First-principles data

[r²SCAN] ordered GeS0.2Se0.8 [I4/mmm]: cell volume = 434.6 Å³, number of atoms in the cell = 20
[r²SCAN+rVV10] Na2CeSc2Se6 [C2/m]: cell volume (Z = 2) = 563.6 Å³
[GGA-PBE] wurtzite zinc telluride [P63mc]: volume of the conventional unit cell (Z = 2) = 117.1 Å³, volume per atom = 29.28 Å³
[MACE-MPA-0 (machine-learned potential)] HgAs2O6 [P-31m]: unit cell volume (9 atoms) = 109.0 Å³
[GGA-PBEsol] InPbSi [P63/mmc]: volume of the unit cell = 143.2 Å³, number of atoms in the cell = 6, volume per atom = 23.86 Å³
[GGA-PBE] InAl2 [P-3m1]: cell volume = 60.85 Å³, number of formula units Z = 1
[HSE] Ti3VNiZn [Imm2] (remark: doubtful: it relaxed to a cell whose proportions differ from the given one's by over 8%): conventional cell volume (24 atoms) = 353.2 Å³
[r²SCAN] Eu2OF2 [P-3m1]: unit cell volume (Z = 1) = 80.85 Å³, volume per atom = 16.17 Å³
[r²SCAN+rVV10] ScHf3Se8 [C2/m]: volume of the unit cell (Z = 2) = 610.3 Å³, volume per atom = 25.43 Å³
[r²SCAN] gallium antimonide: unit cell volume = 230.8 Å³, number of formula units Z = 4
[r²SCAN] BaSrNi2Sn2 [Cm]: volume of the conventional unit cell (12 atoms) = 318.4 Å³
[r²SCAN] Ca2N2Br [C2/c]: unit-cell volume (Z = 4) = 362.4 Å³